Computed values

Within strained cells' stresses (r2SCAN+rVV10), rock-salt cadmium sulfide is found to have an AMSET input longitudinal modulus of 140 GPa. Within strained cells' stresses (r2SCAN+rVV10), ZnIn2Se4 [I-4] is found to have an AMSET input longitudinal modulus of 65 GPa. Within strained cells' stresses (r2SCAN), strontium peroxide (SrO2) [Cmce, #64] (temperature: 600, bands: hse06, carriers: electrons, doping: 21) is found to have an AMSET input longitudinal modulus of 152 GPa.